DFT results

We ran HSE06 hybrid DFT on Dy(SeO$_{3}$)Cl (Pnma) (remark: 4f levels left out) and found that its computed direct band gap is 6.11 eV.
We ran HSE06 with spin–orbit coupling on conduction electrons in RbZn$_{4}$(BO$_{3}$)$_{3}$ (P2/c) and found that its S (600 K, doping 1e+18 cm⁻³) is -488 μV/K, its S (600 K, doping 1e+19 cm⁻³) is -293 μV/K and its S (600 K, doping 1e+20 cm⁻³) is -121 μV/K.
We ran r2SCAN+rVV10 on Tl$_{2}$YPuS$_{4}$ (P2/m) and found that its enthalpy of formation is -1.62 eV per atom.
We ran an independent-particle absorption spectrum (r2SCAN, shifted to HSE06's gap) on Ca$_{2}$AuO$_{3}$ (C2/m) and found that its computed absorption onset relative to the band gap is 0.10 eV, its optical anisotropy Δn (589 nm) is 1.583 and its n at 589 nm is 3.01.
We ran r2SCAN+rVV10 on K3SmHo2Te6 (C2/m) and found that its effective mass of electrons is 0.48 m_e.
When Ba$_{2}$CuO$_{2}$Se (P4/mmm) (at 300 kelvin) is calculated with r2SCAN meta-GGA, the phononic part of the thermal conductivity is 4.1 W m-1 K-1, the k$_{L}$ (no isotope scattering) is 4.2 W m-1 K-1, the lattice thermal conductivity at a crystallite size of 100 nm is 3.2 W m-1 K-1, the lattice thermal diffusivity is 2.2 mm²/s, the constant-volume heat capacity is 1.89 MJ/(m³ K) and the heat-capacity-weighted anharmonic linewidth-to-frequency ratio in percent is 2.8.
When Fe$_{5}$PdNi$_{6}$ (Cmmm) (under uniaxial strain of -4.5% in the [100] direction) is calculated with DFT (PBEsol), the atomic volume is 11.0 A^3/atom.
When Hf2ON2 (P1) is calculated with HSE06 hybrid DFT, the computed direct band gap is 3.31 eV, the computed E$_{gap}$ with SO coupling is 3.15 eV and the computed minimum direct band gap with spin-orbit coupling is 3.31 eV.
When CrTiTaO$_{6}$ (P$\bar{3}$1c) is calculated with r2SCAN+U, the atomic volume is 10.6 A^3/atom.
When MgCo$_{3}$Al$_{2}$ (P4/mmm) is calculated with r2SCAN meta-GGA, the partial DOS of Co 3d states at E$_{F}$ per eV and Co atom is 0.46 and the partial DOS of Al 3p states at E$_{F}$ per eV and Al atom is 0.11.
We ran r2SCAN+U+rVV10 on TlCuVCl$_{5}$ (C2/c) and found that its Curie transition temperature is 17 K, its T$_{MF}$ is 22 K, its Curie–Weiss temperature is 22 K, its total magnon bandwidth W$_{mag}$ is 11 meV, its spin-wave exchange stiffness D is 44 meV Å² and its exchange stiffness is 0.19 pJ/m.
We ran HSE06 hybrid DFT on tetragonal CsAuCl$_{3}$ perovskite (at the r2SCAN+rVV10 geometry) and found that its computed bandgap is 0.98 eV.
When a rhodium(111)/rutile-structured germanium dioxide (101) stack is calculated with r2SCAN+rVV10 (remark: this method failed a lab check: a work of adhesion's change between two substrates), the work of interfacial separation per unit area is 1.73 J/m², the adhesion energy W$_{ad}$ (capped at twice the metal's surface energy) is 1.73 J/m² and the Young contact angle θ$_{Y}$ is 111 degrees.
We ran r2SCAN+rVV10 on La$_{2}$YCuTe$_{5}$ (Cmc2$_{1}$) and found that its main component V$_{zz}$ of the EFG tensor at Y is -2.55 ×10²¹ V/m², its η$_{Q}$(Y) is 0.27, its main component V$_{zz}$ of the EFG tensor at Cu is 2.72 ×10²¹ V/m², its η$_{Q}$(Cu) is 0.00, its magnitude of the Cu quadrupole coupling constant is 14.4 MHz and its highest ν$_{NQR}$(Cu) is 7.22 MHz.
We ran HSE06 hybrid DFT on Ga$_{2}$PN (P4/mmm) and found that its minimum optical phonon frequency ω$_{min}$ at the Γ point (imaginary modes negative) is -262.9 cm⁻¹.
We ran r2SCAN meta-GGA on AuSb2 (Pa-3) and found that its direction-averaged coefficient of linear thermal expansion (CLTE) at 300 K is 10.7 ×10⁻⁶ K⁻¹, its mean coefficient of linear thermal expansion from 300 to 1000 K is 11.0 ×10⁻⁶ K⁻¹, its full-QHA average linear expansion coefficient α at 300 K is 11.4 ×10⁻⁶ K⁻¹, its electronic contribution to the thermal expansion coefficient is 0.1 ×10⁻⁶ K⁻¹, its mean Gruneisen coefficient γ(300 K) is 1.60 and its (∂P/∂T)_V at 300 K is 2.6 MPa/K.
When a Pt$_{3}$Ti/alumina stack is calculated with r2SCAN meta-GGA (remark: a learned potential made the glass), the metal work function after separation from the dielectric is 4.55 eV and the W$_{sep}$ (unrelaxed) is 1.81 J/m².
When Ti3Pd (P4/mmm) is calculated with r2SCAN meta-GGA (remark: the magnetic order is undecided), the maximum magnetic moment on an individual atom is 1.09 μB, the spontaneous magnetization is 0.56 T, the absolute value of the spin polarization at E$_{F}$ is 9 % and the energetic preference for ferromagnetism over the lowest-lying alternative ordering is -8 meV per magnetic atom.
We ran r2SCAN with spin–orbit coupling on NiHg$_{4}$ (Im$\bar{3}$m) (remark: The undoped crystal's own electrons and holes change the coefficient by 10 μV/K or more up to 10²¹ per cm³ at 300 K, up to 10²¹ at 600 K and up to 10²¹ at 900 K, and the second set's often at heavier doping and lower temperature too. Those values hang on the overlap, and on giving electrons and holes the same relaxation time) and found that its intrinsic electron or hole concentration at 300 K is 1.3e+21 cm^-3, its intrinsic electron or hole concentration at 600 K is 1.3e+21 cm^-3 and its intrinsic electron or hole concentration at 900 K is 1.4e+21 cm^-3.
We ran HSE06 hybrid DFT on Cs$_{2}$SrIrO$_{6}$ (Fm$\bar{3}$m) and found that its computed band gap in one spin channel is 1.46 eV.
When Zn$_{2}$SiO$_{4}$ (zinc silicate) (Imma) is calculated with HSE06 hybrid DFT, the enthalpy of formation is -2.01 eV per atom. Measurements on Zn2SiO4 (R-3) find a formation enthalpy of -1636.7 kJ/mol (298 K).
When RbSc(SO$_{4}$)$_{2}$ (P$\bar{3}$m1) is calculated with r2SCAN meta-GGA, the per cent change in a-axis length for a unit-cell volume change of 1 per cent is 0.09 and the percent c-axis strain at 1% volumetric strain is 0.81.
When La5Ni2Sb (I4/mcm) is calculated with r2SCAN meta-GGA, the enthalpy of formation is -0.52 eV per atom.
When Ta$_{4}$NiP (P4/mcc) is calculated with r2SCAN meta-GGA, the optical dielectric constant (real part, 633 nm) is 5.1 and the dielectric loss factor ε″ at 633 nm wavelength is 29.
When YbCu4In (F-43m) is calculated with r2SCAN meta-GGA, the DOS at the Fermi level is 0.65 per eV per atom.
When MgIr$_{3}$Si$_{7}$ (R$\bar{3}$c) is calculated with r2SCAN meta-GGA, the pressure derivative of the highest mode frequency is 4.1 cm-1/GPa, the Grüneisen parameter γ$_{i}$ of the highest-wavenumber mode is 1.69, the minimum mode Grüneisen parameter for frequencies at or above 50 cm-1 is 0.48 and the B is 183 GPa.
When AgMn$_{3}$Cl$_{8}$ (C2/m) is calculated with r2SCAN+U+rVV10, the layer thickness d (between outermost atomic centres) is 2.85 Å, the monolayer strain on release from the crystal is -0.2 %, the stacking period per layer in the parent crystal is 5.77 Å and the shortest interatomic distance between layers is 3.60 Å.
When tungsten disilicide (001)/InGaO$_{3}$(10$\bar{1}$2) is calculated with r2SCAN+rVV10, the shortest interatomic distance across the interface is 1.64 Å and the interfacial dipole is -0.61 eV.
We ran r2SCAN meta-GGA on LiY(CN$_{2}$)$_{2}$ (Pbcn) and found that its effective mass of electrons along the crystallographic a axis is 1.4 m_e, its m$_{e}$*[010] is 1.7 m_e and its electron effective mass along c is 1.9 m_e.
We ran r2SCAN meta-GGA on Eu2MgH6 (P-3m1) and found that its spontaneous magnetization is 1.60 T.
When GaAlTeO$_{6}$ (P4$_{2}$nm) is calculated with r2SCAN meta-GGA, the G-modulus is 130 GPa and the elastic modulus is 325 GPa.
When NaLiBeF$_{4}$ (Pnma) is calculated with HSE06 hybrid DFT, the computed direct band gap is 9.97 eV.